{"compound": "CoAu2CuSn2", "space_group": "Immm, no. 71", "system": "+0.75% uniaxial strain along [100]", "method": "PBEsol+DMFT", "remark": "not the ground state", "computed electronic band gap [eV]": 0.0}